Calculated properties

We ran HSE06 on K3Ti3N5 (#36) and found that its net magnetic moment is 0.00 μB per formula unit.

We ran r2SCAN on Li6AsSeI (#186) and found that its net magnetic moment is 0.00 μB per formula unit.

When VMn2Ga (#225) is calculated with LDA+SOC (remark: doubtful), the net magnetic moment is 1.97 μB per formula unit.

We ran r2SCAN on Cr2CoRu (#71) and found that its net magnetic moment is 0.00 μB per formula unit.

When CaCoF5 (C2/c) is calculated with r2SCAN+U, the net magnetic moment is 0.00 μB per formula unit.

We ran r2SCAN on NiIn2S4 (Imma) and found that its net magnetic moment is 0.00 μB per formula unit.

When BiAuS2 (P21/m) is calculated with r2SCAN+rVV10, the net magnetic moment is 0.00 μB per formula unit.

When TbSnGe (#63) is calculated with r2SCAN (remark: 4f moments left out), the net magnetic moment is 0.00 μB per formula unit.

When Th2CN (#166) is calculated with PBE, the net magnetic moment is 0.00 μB per formula unit.

When SbTeSe4 (#10) is calculated with optB88-vdW, the net magnetic moment is 0.00 μB per formula unit.

When sulvanite-type copper niobium sulfide is calculated with B3LYP, the net magnetic moment is 0.00 μB per formula unit.

We ran rev-vdW-DF2 on VMo2O8 (#164) (remark: another spin order may be lower) and found that its net magnetic moment is 1.00 μB per formula unit.